Simulation summary

r²SCAN gives Ru₂AuAl₃ in Cmmm a ruthenium electric field gradient (Vzz) of 0.60 ×10²¹ V/m², a modulus of the ruthenium nuclear quadrupole coupling e²Qq/h of 6.69 MHz and a highest pure quadrupole resonance frequency of ruthenium of 1.99 MHz.